Computed values

1. Co2GaLa (space group P6_3/mmc, #194), using the LaPd2Ga cell parameters: PBEsol+DMFT Sommerfeld coefficient γ 24.776 mJ/(mol K²)
2. CsNdS2 (space group R-3m): r2SCAN+rVV10 heat capacity Cv at 50 K 38.0 J/(mol K), heat capacity Cv at 100 K 68.4 J/(mol K), heat capacity Cv at 200 K 89.2 J/(mol K), heat capacity Cv at 298 K 94.8 J/(mol K), heat capacity Cv at 600 K 98.4 J/(mol K), heat capacity Cv at 1000 K 99.2 J/(mol K)
3. Bi7Zr10 (space group P-31m, #162): r2SCAN energy above the convex hull 0.0 meV per atom, cohesion energy 4.75 eV/atom, electronic DOS g(EF) 0.62 per eV per atom, γ_bare 24.8 mJ/(mol K²), ρ 9.75 g/cc, formation energy E_f calculated with spin–orbit coupling (SOC) -0.426 eV/atom
4. BaLa2O5Zn (space group I4/mcm, #140): r2SCAN heat capacity Cv at 50 K 48.6 J/(mol K), heat capacity Cv at 100 K 110.7 J/(mol K), heat capacity Cv at 200 K 171.0 J/(mol K), heat capacity Cv at 298 K 194.4 J/(mol K), heat capacity Cv at 600 K 216.0 J/(mol K), heat capacity Cv at 1000 K 221.4 J/(mol K)
5. AlAsO4 (space group I-4, #82), temperature: 300: self-consistent phonons (a learned potential corrected by r2SCAN, on DFT's structure as the potential relaxed it when warm) lattice vibrational entropy at T = 300 K (SCPH, ML force field corrected to r2SCAN) 102.0 J/(mol K), onset temperature of phonon stability (SCPH, ML potential corrected to r²SCAN) 0.0 K, anharmonicity measure σ^A at 300 K without zero-point motion (SCPH, r2SCAN-corrected potential) 0.21
6. SrCa2WN4 (space group Pmn21): r2SCAN heat capacity Cv at 50 K 31.2 J/(mol K), heat capacity Cv at 100 K 72.8 J/(mol K), heat capacity Cv at 200 K 127.2 J/(mol K), heat capacity Cv at 298 K 154.4 J/(mol K), heat capacity Cv at 600 K 184.8 J/(mol K), heat capacity Cv at 1000 K 193.6 J/(mol K)
7. As4IrNi3Y2 (space group P-4m2, #115): r2SCAN energy above the convex hull 98 meV per atom, cohesion energy 4.89 eV/atom, electronic DOS g(EF) 0.42 per eV per atom, γ_bare 10.0 mJ/(mol K²), ρ 8.57 g/cc, formation energy E_f calculated with spin–orbit coupling (SOC) -0.805 eV/atom
8. In8La2Ru (space group P4/mmm, #123): r2SCAN energy above the convex hull 4 meV per atom, cohesion energy 3.52 eV/atom, electronic DOS g(EF) 0.38 per eV per atom, γ_bare 10.0 mJ/(mol K²), ρ 7.77 g/cc
9. As2OSrTi2 (space group P4/mmm, #123): r2SCAN energy above the convex hull 31 meV per atom, cohesion energy 5.05 eV/atom, electronic DOS g(EF) 0.24 per eV per atom, γ_bare 3.42 mJ/(mol K²), ρ 5.05 g/cc
10. MoPt2Se8V (space group P2, #3), 2D slab, 2 ML: PBEsol+DMFT Sommerfeld coefficient γ 26.66 mJ/(mol K²)
11. NiSc4Zn3 (space group P4/mmm, #123): r2SCAN energy above the convex hull 4 meV per atom, cohesion energy 3.57 eV/atom, electronic DOS g(EF) 0.72 per eV per atom, γ_bare 13.52 mJ/(mol K²), ρ 5.10 g/cc
12. HfGe (space group Fm-3m): PET-OMAD-S (machine-learned potential) average linear thermal expansion coefficient at 300 K 8.186 10⁻⁶/K, average Grüneisen parameter at 300 K 1.467, Cp at 300 K 47.74 J/(mol K), S(298.15 K) 69.86 J/(mol K)
13. La2CoCuZn (space group P21/m): r2SCAN energy above the convex hull 92 meV per atom, cohesion energy 3.70 eV/atom, electronic DOS g(EF) 0.69 per eV per atom, γ_bare 8.05 mJ/(mol K²), ρ 7.14 g/cc
14. ScZr7 (space group Immm, #71): r2SCAN energy above the convex hull 25 meV per atom, cohesion energy 5.48 eV/atom, electronic DOS g(EF) 0.55 per eV per atom, γ_bare 10.48 mJ/(mol K²), ρ 6.04 g/cc
15. As2HoMgNi2 (space group P6_3/mmc, #194): r2SCAN+DMFT at 600 K with a fixed double counting (remark: 4f levels left out) DMFT magnetic-ion character of the band-edge states (lesser of the two edge values, 0 if there is no gap or a broad band defines it) 0.00 %, electronic heat capacity coefficient by DMFT 7.176 mJ/(mol K²)
16. BaNiSn6 (space group R-3m, #166): r2SCAN energy above the convex hull 95 meV per atom, cohesion energy 3.50 eV/atom, electronic DOS g(EF) 0.28 per eV per atom, γ_bare 5.28 mJ/(mol K²), ρ 6.67 g/cc, formation energy E_f calculated with spin–orbit coupling (SOC) -0.218 eV/atom
17. Ag4ScZr (space group P4/mmm, #123): r2SCAN energy above the convex hull 16 meV per atom, cohesion energy 3.71 eV/atom, electronic DOS g(EF) 0.30 per eV per atom, γ_bare 4.26 mJ/(mol K²), ρ 8.40 g/cc
18. B2Co3Ti (space group P6/mmm, #191): r2SCAN energy above the convex hull 189 meV per atom, cohesion energy 5.58 eV/atom, electronic DOS g(EF) 0.44 per eV per atom, γ_bare 6.18 mJ/(mol K²), ρ 7.10 g/cc
19. BaPt5Si3 (space group Cmcm, #63): r2SCAN energy above the convex hull 13 meV per atom, cohesion energy 5.82 eV/atom, electronic DOS g(EF) 0.35 per eV per atom, γ_bare 7.38 mJ/(mol K²), ρ 12.39 g/cc, formation energy E_f calculated with spin–orbit coupling (SOC) -0.856 eV/atom
20. LiSi2Th2 (space group P4/mbm, #127): r2SCAN energy above the convex hull 0.0 meV per atom, cohesion energy 5.19 eV/atom, electronic DOS g(EF) 0.21 per eV per atom, γ_bare 2.45 mJ/(mol K²), ρ 7.47 g/cc, formation energy E_f calculated with spin–orbit coupling (SOC) -0.641 eV/atom
21. AgAl3Ti2 (space group Cmmm, #65), +0.75% biaxial strain parallel to (010): PBEsol+DMFT Sommerfeld coefficient γ 8.676 mJ/(mol K²)
22. Ag2CuO6Pu (space group C2/m, #12): r2SCAN+U energy above the convex hull 70 meV per atom, electronic DOS g(EF) 0.28 per eV per atom, γ_bare 6.6 mJ/(mol K²), ρ 7.81 g/cc, formation energy E_f calculated with spin–orbit coupling (SOC) -1.344 eV/atom
23. Cu9Sn4Sr (space group I4/mcm, #140): r2SCAN energy above the convex hull 0.0 meV per atom, cohesion energy 3.71 eV/atom, electronic DOS g(EF) 0.18 per eV per atom, γ_bare 6.2 mJ/(mol K²), ρ 8.18 g/cc, formation energy E_f calculated with spin–orbit coupling (SOC) -0.146 eV/atom
24. CaIn3Sn (space group Cmcm): r2SCAN energy above the convex hull 52 meV per atom, cohesion energy 2.81 eV/atom, electronic DOS g(EF) 0.36 per eV per atom, γ_bare 4.30 mJ/(mol K²), ρ 6.15 g/cc, formation energy E_f calculated with spin–orbit coupling (SOC) -0.306 eV/atom